Simulation summary

formula	space group	functional	result
Al₅P₃Se₃	#25	r2SCAN with spin–orbit coupling	undoped conductivity over relaxation time (600 K) 3.9e-05 ×10¹⁸ per Ω m s; undoped conductivity over relaxation time (900 K) 0.0038 ×10¹⁸ per Ω m s
NbVTcRu	F-43m	DFT (PBEsol)	density 9.86 g/cm³; energy above competing phases 65 meV/atom; states at Fermi level 1.03 per eV per atom
BaAl	R-3m	r2SCAN+rVV10	unscreened plasma energy of free electrons 1.58 eV; least unscreened plasma energy over polarisations 1.48 eV; lowest plasmon 9.11 eV; plasmonic quality −ε1/ε2 at 633 nm 0.14; sunlight absorbed by an opaque piece 53 %; daylight through a 10 nm film 41 %
bismuth aluminum iridium oxide BiAlIrO₆	#163	r2SCAN meta-GGA	formation energy -1.60 eV per atom
ZrGaAl intermetallic	#187	r2SCAN meta-GGA	wavelength (dip in reflectance) 430 nm; reflectance (dip in reflectance) 46 %
Ti₄Ru₃Cu₃ intermetallic	#166	r2SCAN meta-GGA	volume 14.5 Å³ per atom
Fm-3m KF(100) on I4/mmm Rb2HgO2(001)	-	r2SCAN+rVV10 with HSE06 band edges	valence offset (film less substrate) -3.36 eV; conduction offset (film less substrate) 1.65 eV
InBiCl6	P312	r2SCAN+D3(BJ)	lowest optical phonon at the zone centre (negative if imaginary) 28.59 cm⁻¹
strontium zinc tin sulfide Sr₂ZnSnS₅	#36	r2SCAN meta-GGA	elastic constant (C11) 113 GPa; elastic constant (C12) 28.9 GPa; elastic constant (C13) 26.7 GPa; elastic constant (C22) 75.9 GPa; elastic constant (C23) 42.9 GPa; elastic constant (C33) 51.5 GPa
Ti₄PdCu intermetallic	#65	r2SCAN meta-GGA	plasma frequency 3.62 eV; rms Fermi velocity 3.57 ×10⁵ m/s; resistivity times mean free path 15.2 ×10⁻¹⁶ Ω m²; lowest plasma frequency 3.41 eV; highest plasma frequency 3.87 eV; resistivity times mean free path along best axis 12.8 ×10⁻¹⁶ Ω m²
Ta₂W intermetallic	#139	r2SCAN meta-GGA	nearest neighbours (Ta–W) 2.78 Å
strontium silver fluoride SrAg₂F₁₁	#140	r2SCAN meta-GGA	mean electron effective mass 1.80 electron masses
cesium rubidium lead bromide CsRbPbBr₄	#107	r2SCAN+rVV10	energy above hull 61 meV/atom; cohesive energy 3.10 eV/atom; density 4.13 g/cm³; formation energy with spin-orbit coupling -1.536 eV/atom
CaThCl6	R-3	r2SCAN+rVV10 shifted to the HSE06 gap	refractive index at long wavelengths 1.74; electronic permittivity 3.02; refractive index at 589 nm 1.76; birefringence at long wavelengths 0.001; birefringence at 589 nm 0.001; Abbe number 43
Ba3Sr3Sb4As2	P-62m	r2SCAN+rVV10	field gradient Vzz (As) 34.1 ×10²¹ V/m²; field gradient's asymmetry (As) 0.00; quadrupole coupling size (As) 256 MHz; highest NQR line (As) 128 MHz
PtVSe5	Cmcm	r2SCAN+rVV10	formation energy -0.46 eV per atom